crystal	symmetry	method	result
Pt3Pd intermetallic	I4/mmm	DFT-PBEsol	volume of the unit cell 119.0 Å³; number of formula units Z 2
cubic CsGeBr3	Pm-3m	DFT-r2SCAN	unit cell volume (5 atoms) 169.2 Å³
barium indium oxide Ba3InO5	I4/mcm	DFT-HSE06	volume of the conventional unit cell 654.9 Å³; number of atoms in the cell 36
hafnium aluminum niobium carbide Hf2Al3NbC6	C2	MACE-MPA-0 (machine-learned potential)	volume of the unit cell (24 atoms) 271.6 Å³
sodium potassium iodide NaK2I3	P-3m1	vdW-DF2	cell volume V 254.1 Å³; number of atoms in the cell 6
Co	Fm-3m	EAM (force field)	cell volume V (4 atoms) 44.69 Å³
bcc Nb	-	DFT-HSE06	cell volume 35.82 Å³; number of atoms in the cell 2
Cu3 In1 Mn1 O6 Sn1	C2	r2SCAN+U	volume of the unit cell 318.0 Å³; number of atoms in the cell 24
strontium silver gold oxide Sr2AgAuO4	C2/m	DFT-r2SCAN	volume of the unit cell 249.9 Å³; number of formula units Z 2
Ba-I	-	DFT-r2SCAN	volume of the unit cell (2 atoms) 130.1 Å³
Hg3SSeTe	Imm2	Stillinger-Weber (force field)	unit cell volume 345.3 Å³; number of atoms in the cell 12; volume per atom 28.77 Å³
VMo7Ge6Si10	Pmma	DFT-r2SCAN	unit cell volume 667.7 Å³; number of atoms in the cell 48
RuRh intermetallic	R-3m	MACE-MPA-0 (machine-learned potential)	cell volume V (hexagonal axes, Z = 3) 84.40 Å³
Hg1 Mn1 S1 Se1	P3m1	DFT-PBE	cell volume V (4 atoms) 103.6 Å³
ordered Co2NiAl1.5In1.5	I4/mmm	BEEF-vdW	volume of the unit cell (24 atoms) 332.5 Å³
Ga1 O8 P2 Rb3	C2/m	DFT-r2SCAN	volume of the unit cell 397.1 Å³; number of atoms in the cell 28
KNiO2	P21/c	r2SCAN+U	unit-cell volume (8 atoms) 93.52 Å³
thallium indium titanium fluoride TlInTiF6	Cm	DFT-r2SCAN	volume of the unit cell (18 atoms) 295.2 Å³; volume per atom 16.40 Å³
CuPt intermetallic	P4/mmm	vdW-DF2	cell volume 30.80 Å³; number of atoms in the cell 2
Au3In2Ga4	P-3m1	DFT-PBEsol	conventional cell volume (Z = 1) 183.3 Å³; volume per atom 20.37 Å³
palladium nickel antimonide PdNiSb4	P4/mmm	TM	cell volume V (Z = 1) 131.6 Å³
S3 Sb2	R-3c	DFT-PBEsol	unit cell volume (hexagonal axes) 779.2 Å³; number of formula units Z 6; volume per atom 25.97 Å³
barium silicide BaSi	Cmcm	r2SCAN+rVV10	cell volume V 248.6 Å³; number of formula units Z 4; volume per atom 31.07 Å³
C2 N2 Nb1 Ti3	I4/mmm	PET-OMAD-S (machine-learned potential)	volume of the unit cell (16 atoms) 158.7 Å³